DFT results

According to r2SCAN, NaHgVO4 in Cmcm, No. 63 has a magnetic moment of 0.00 μB per formula unit.
At the r2SCAN level, BaVBr6 in R-3, No. 148 (remark: another spin order may be lower) shows a net moment of 1.00 μB/formula unit.
At the r2SCANh level, Ca3Ag8PtV16O48 in P4, No. 75 shows a total magnetic moment per formula unit of 0.00 μB.
According to r2SCAN+rVV10, C18H20MnN4O6S2 in P-1, No. 2 has a net moment per formula unit of 5.00 μB.
According to HSE06, Gd2B3C2 in Cmmm (remark: other calculations of this phase find no net moment) has a magnetic moment per formula unit of 14.44 μB.
At the r2SCAN level, Sc12Ni5In in Immm, No. 71 shows a total magnetization per formula unit of 0.00 μB.
At the RPBE level, triiron phosphide in I-4, No. 82 shows a total magnetic moment per formula unit of 6.02 μB.
According to r2SCAN+U, CaCrF6 in R-3, No. 148 has a net moment per formula unit of 2.0 μB.
According to r2SCAN+U, Ba3Sr5MnTi7O24 in Cm, No. 8 has a total magnetic moment of 0.00 μB per formula unit.
According to r2SCAN, Cr2CoB2 in Immm, No. 71 has a total magnetization per formula unit of 0.00 μB.
According to vdW-DF-cx, Ni2In-type MnPtGa (remark: in its own antiferromagnetic order) has a total spin moment per formula unit of 0.00 μB.
According to r2SCAN, Fe5CoAl6 in P2/m (remark: the magnetic order is undecided) has a magnetic moment of 0.00 μB per formula unit.